DFT results

r²SCAN gives La₂HfN₂Se₂ (No. 139) a hull distance of 29 meV/atom, an atomization energy per atom of 6.21 eV per atom, a density ρ of 7.57 g/cm^3 and a heat of formation with spin-orbit effects included of -2.084 eV per atom.

r2SCAN+rVV10 gives TlBiCdBr6 (P-31c) a hull distance of 33 meV/atom, an atomization energy per atom of 2.59 eV per atom, a density ρ of 5.26 g/cm^3 and a heat of formation with spin-orbit effects included of -0.845 eV per atom.

r²SCAN gives HgAu₂O₄ (No. 88) a hull distance of 0.0 meV/atom, an atomization energy per atom of 2.96 eV per atom, a density ρ of 11.8 g/cm^3 and a heat of formation with spin-orbit effects included of -0.311 eV per atom.

r2SCAN+rVV10 gives ordered BaHf₀.₅Zr₀.₅S₃ (No. 225) a hull distance of 32 meV/atom, an atomization energy per atom of 5.69 eV per atom, a density ρ of 4.91 g/cm^3 and a heat of formation with spin-orbit effects included of -2.130 eV per atom.

r2SCAN+rVV10 gives Rb₂InI₃ (No. 12) a hull distance of 31 meV/atom, an atomization energy per atom of 2.73 eV per atom, a density ρ of 3.99 g/cm^3 and a heat of formation with spin-orbit effects included of -1.268 eV per atom.

r2SCAN+rVV10 predicts that AgAu₂F₈ (No. 2) has a hull distance of 15 meV/atom, an atomization energy per atom of 2.86 eV per atom, a density ρ of 6.92 g/cm^3 and a heat of formation with spin-orbit effects included of -1.260 eV per atom.

r2SCAN+rVV10 predicts that CsNpPo₂ (No. 194) (remark: Four compounds that might be among its lowest competing phases went uncalculated, so the energy above the hull may be too low) has a hull distance of 0.0 meV/atom.

r²SCAN gives ordered TiPtGe₀.₅Si₀.₅ (No. 6) a hull distance of 5 meV/atom, an atomization energy per atom of 5.90 eV per atom, a density ρ of 9.45 g/cm^3 and a heat of formation with spin-orbit effects included of -1.017 eV per atom.